Calculated properties

When ZnIn₄Sb₄S (space group R3m, no. 160) is calculated with PET-OMat-S (machine-learned potential), the unit cell volume (hexagonal axes, 30 atoms) is 1010 Å³.
When SnMoS₄ (space group P6̄m2, no. 187) is calculated with LDA, the unit cell volume is 112.6 Å³, the number of atoms in the cell is 6 and the volume per atom is 18.76 Å³.
We ran AM05 on ScAgSn (space group P-6m2) and found that its volume of the conventional unit cell (3 atoms) is 61.19 Å³ and its volume per atom is 20.40 Å³.
When Ba₂ZrTiO₆ (space group Fm3̄m, no. 225) is calculated with PET-OMat-S (machine-learned potential), the cell volume is 564.0 Å³, the number of formula units Z is 4 and the volume per atom is 14.10 Å³.
We ran HSE06+D3 on TlLuO₂ (space group R3̄m, no. 166) and found that its cell volume (hexagonal axes, Z = 6) is 386.4 Å³.
We ran SevenNet-0 (machine-learned potential) on Co₅Pt (space group Cmmm, no. 65) and found that its volume of the conventional unit cell is 140.5 Å³ and its number of atoms in the cell is 12.
We ran r2SCAN+rVV10 on Na3Cu8Se8 (space group R-3m) and found that its unit-cell volume (hexagonal axes) is 1091 Å³, its number of atoms in the cell is 57 and its volume per atom is 19.14 Å³.
We ran PBEsol on As₂O₅ (space group C2/c, no. 15) and found that its conventional cell volume (Z = 4) is 321.8 Å³.
We ran PBEsol on Ag₃Sb (space group Pmm2, no. 25) and found that its unit cell volume is 75.35 Å³ and its number of formula units Z is 1.
We ran r2SCAN+D3(BJ)-ATM on thortveitite (Sc2Si2O7) (space group C2/m) and found that its cell volume V (22 atoms) is 251.6 Å³ and its volume per atom is 11.44 Å³.
We ran PBEsol on NiCuAl₄ (space group C2/m, no. 12) and found that its unit cell volume is 163.7 Å³ and its number of atoms in the cell is 12.
We ran r2SCAN on K₄Ge(P₂S₆)₂ (space group C2/c, no. 15) and found that its unit cell volume is 2245 Å³ and its number of formula units Z is 4.
When GdSnS (space group P4/nmm) is calculated with PBEsol, the cell volume V (6 atoms) is 162.4 Å³.
We ran r2SCAN on Sc₁₂Co₆Ga (space group Im3̄, no. 204) and found that its cell volume V (Z = 2) is 711.7 Å³ and its volume per atom is 18.73 Å³.
We ran PBEsol on LaRuSi₃ (space group I4mm, no. 107) and found that its unit cell volume is 177.0 Å³, its number of atoms in the cell is 10 and its volume per atom is 17.70 Å³.
When CaFe3Cr4O12 (space group Im-3) is calculated with PBE+U, the cell volume V is 417.6 Å³, the number of atoms in the cell is 40 and the volume per atom is 10.44 Å³.
When Sr₅Al (space group C2/m, no. 12) is calculated with r2SCAN, the cell volume is 571.1 Å³ and the number of formula units Z is 2.
We ran PBEsol on Ca₄AsSbO (space group I4mm, no. 107) and found that its cell volume is 332.8 Å³ and its number of formula units Z is 2.
When CaPd2Pt2Ag (space group Imm2) is calculated with HSEsol, the cell volume V is 206.6 Å³ and the number of atoms in the cell is 12.
When CdTe (space group P6422) is calculated with LDA, the cell volume is 179.4 Å³, the number of atoms in the cell is 6 and the volume per atom is 29.90 Å³.
We ran r2SCAN-L on LuSbSe (space group I4/mmm, no. 139) and found that its unit cell volume (Z = 4) is 294.2 Å³ and its volume per atom is 24.52 Å³.
When RaHfO3 (space group Pm-3m) is calculated with r2SCAN, the unit cell volume is 75.05 Å³ and the number of atoms in the cell is 5.
When Cs3ReN3 (space group P21/c) is calculated with r2SCAN, the unit-cell volume (Z = 4) is 705.9 Å³.
When AgCuTeO (space group P4/nmm, no. 129) is calculated with r2SCAN, the unit cell volume (Z = 2) is 154.7 Å³.